Simulation summary

Task: estimate the PBE+D3(BJ) result for WSSe (space group Cm, no. 8).
Answer: unit cell volume (24 atoms) 447.3 Å³

Q: What does PBEsol give for CaCo$_2$ZrO$_6$ (calcium cobalt zirconium oxide) (space group P4/mmm, no. 123)?
A: The unit cell volume (10 atoms) is 97.44 Å³ and the volume per atom is 9.744 Å³.

Q: What does MACE-MPA-0 (machine-learned potential) give for anti-PbCl2-type rubidium telluride?
A: The unit cell volume (Z = 4) is 565.7 Å³.

Q: What does r²SCAN+rVV10 give for Li$_2$LaI$_3$ (lithium lanthanum iodide) (space group R$\bar{3}$m, no. 166)?
A: The unit cell volume (hexagonal axes, Z = 3) is 508.5 Å³.

Task: estimate the PBEsol result for FeTaF6 (space group Fm-3m).
Answer: unit cell volume (Z = 4) 517.6 Å³ and volume per atom 16.18 Å³

Task: estimate the r²SCAN+U result for molybdenum trioxide (space group Pmc2$_1$, no. 26).
Answer: unit cell volume (16 atoms) 217.8 Å³

Q: What does vdW-DF-cx give for LiAlSi$_2$O$_6$ (space group C2/c, no. 15)?
A: The unit cell volume (Z = 4) is 394.0 Å³.

Q: What does PBEsol give for HfZr$_2$TiO$_8$ (hafnium zirconium titanium oxide) (space group Amm2, no. 38)?
A: The unit cell volume is 256.9 Å³ and the number of formula units Z is 2.

Task: estimate the r²SCAN+rVV10 result for C$_{18}$H$_{15}$ClN$_2$ (space group P$\bar{1}$, no. 2).
Answer: unit cell volume 710.6 Å³ and number of atoms in the cell 72

Task: estimate the r2SCAN result for Al$_3$B$_5$N$_8$ (space group Cm, no. 8).
Answer: unit cell volume 241.2 Å³ and number of formula units Z 2

Q: What does LDA give for ordered PdIn$_{0.5}$Ga$_{0.5}$ (space group P4/mmm, no. 123)?
A: The unit cell volume is 61.16 Å³, the number of atoms in the cell is 4 and the volume per atom is 15.29 Å³.

Q: What does r2SCAN give for hexagonal TbPt2In intermetallic (space group P63/mmc)?
A: The unit cell volume is 162.5 Å³ and the number of formula units Z is 2.

Q: What does PET-OMat-S (machine-learned potential) give for the Hf-Ag-In compound Hf$_2$AgIn (space group P4mm, no. 99)?
A: The unit cell volume is 84.97 Å³ and the number of formula units Z is 1.

Task: estimate the PBEsol result for BaPbTi$_2$O$_6$ (barium lead titanium oxide) (space group Fm$\bar{3}$m, no. 225).
Answer: unit cell volume (40 atoms) 494.3 Å³

Q: What does r2SCAN give for calcium metaborate (space group P2$_1$/c, no. 14)?
A: The unit cell volume is 502.3 Å³ and the number of formula units Z is 8.

Q: What does r²SCAN+D4 give for Na4AuBr2Cl (space group P2/m)?
A: The unit cell volume (8 atoms) is 200.8 Å³ and the volume per atom is 25.10 Å³.